{"formula": "V3Ru5CuGe", "sg": "R-3m", "xc": "r2SCAN, harmonic", "r2SCAN vibrational entropy at 298 K [J/(mol K)]": 285, "maximum Γ-point phonon frequency ω_max (r²SCAN, no non-analytic term correction) [cm⁻¹]": 287, "r²SCAN minimum phonon frequency (negative if imaginary, otherwise set to 0) [cm⁻¹]": 0, "r2SCAN-calculated lowest optical vibrational frequency at Γ (minus sign for imaginary modes) [cm⁻¹]": 58, "average phonon frequency ⟨ω⟩ calculated with r2SCAN [cm⁻¹]": 196, "r2SCAN ZPE [meV per atom]": 36.5}
{"formula": "Pd1 Sr1 Zn6", "sg": "P4/mmm", "xc": "r²SCAN", "distance to the convex hull [meV per atom]": 117, "cohesive energy Ec [eV atom⁻¹]": 2.08, "density of states at the Fermi level [per eV per atom]": 0.46, "band-structure Sommerfeld coefficient γ_band [mJ/(mol K²)]": 8.56, "density [g/cm³]": 6.46}